Simulation summary

Y2MnNi3P4 [P-4m2] was studied in r2SCAN, where its band centre from the Fermi level (filled shells, P 3p) equals -4.85 eV.
LiMnIn4Se8 [R3m] was studied in r²SCAN+rVV10, where its band centre from the Fermi level (filled shells, Se 4p) equals -2.66 eV.